First-principles data

## monoclinic Cs23AlTh12Se36 in Cm
HSEsol results
unit cell volume (144 atoms): 5332 Å³
volume per atom: 37.03 Å³

## cotunnite-type BaBrCl
r2SCAN+rVV10 results
volume of the conventional unit cell (12 atoms): 387.7 Å³

## rhombohedral Hg2SnF3 in R-3m
r2SCAN+rVV10 results
cell volume V (hexagonal axes, 36 atoms): 629.6 Å³

## monoclinic WMo5 in C2/m
SG4 results
volume of the unit cell: 185.1 Å³
number of atoms in the cell: 12

## monoclinic La2NiFeO6 in C2/m
r2SCAN+U results
cell volume: 235.8 Å³
number of atoms in the cell: 20

## rhombohedral NaLi2BiBr6 in R3
AM05 results
unit cell volume (hexagonal axes, Z = 3): 855.4 Å³

## orthorhombic Mg5Ga2 in Ibam
LDA results
cell volume (Z = 4): 540.4 Å³

## orthorhombic BaAl2S2Se2 in Cccm
PBEsol results
unit cell volume (Z = 4): 745.9 Å³